- C10H10Cu3N4O12 (space group P21/c): r2SCAN+rVV10 dE_g/dP -24.0 meV/GPa, theoretical V(dE_g/dV) 0.54 eV, theoretical derivative of the smallest direct gap with respect to ln V 0.45 eV, volume dependence of the magnetic moment, ∂ln m/∂ln V 0.09, bulk modulus of elasticity 22.6 GPa
- Hg(NO3)I (space group Pnma): r2SCAN+rVV10 dE_g/dP -170 meV/GPa, theoretical V(dE_g/dV) 2.56 eV, bulk modulus of elasticity 15.0 GPa